First-principles data

Crystal  Symmetry  Functional  Result
Al2PAs  P3m1  GFN1-xTB (tight binding)  unit cell volume 85.77 Å³; number of formula units Z 1
SrB5C2N2H3  Pc  HSE06  unit cell volume 246.2 Å³; number of atoms in the cell 26; volume per atom 9.470 Å³
rutile TiO2  -  RPBE  unit cell volume 65.63 Å³; number of formula units Z 2
hexagonal Na3Sb  -  SevenNet-l3i5 (machine-learned potential)  unit cell volume 239.3 Å³; number of atoms in the cell 8
RhO(OH)  Pna2_1  r2SCAN+D4  unit cell volume 130.6 Å³; number of atoms in the cell 16
In4N3As  P3m1  r2SCAN+D3(BJ)  unit cell volume (Z = 1) 144.4 Å³
rock-salt GaN  Fm-3m  CHGNet 0.3.0 (machine-learned potential)  unit cell volume (Z = 4) 78.25 Å³; volume per atom 9.781 Å³
MnAl31Bi16P16  C2  r2SCAN+rVV10  unit cell volume 3250 Å³; number of formula units Z 2; volume per atom 25.39 Å³
SrAgGe  P-6m2  r2SCAN  unit cell volume 74.55 Å³; number of formula units Z 1
BaSr2Mg3O6  C2  PET-OMat-S+D3(BJ) (machine-learned potential)  unit cell volume (Z = 2) 382.5 Å³; volume per atom 15.94 Å³
Cs4Hg2PAs  P-6m2  r2SCAN+SOC  unit cell volume (8 atoms) 315.5 Å³; volume per atom 39.44 Å³
SiS2  P4_2/nmc  r2SCAN+rVV10  unit cell volume 125.2 Å³; number of atoms in the cell 6
BaMgAs2  P-6m2  LDA  unit cell volume 107.0 Å³; number of atoms in the cell 4
Ti2Ga3Al  I-4m2  r2SCAN  unit cell volume 369.4 Å³; number of atoms in the cell 24
Cd3ZnSe2Te2  Cm  PET-OMat-S+D3(BJ) (machine-learned potential)  unit cell volume 477.6 Å³; number of formula units Z 2
Gd2Fe2O3Se2  I4/mmm  PBEsol  unit cell volume 274.9 Å³; number of formula units Z 2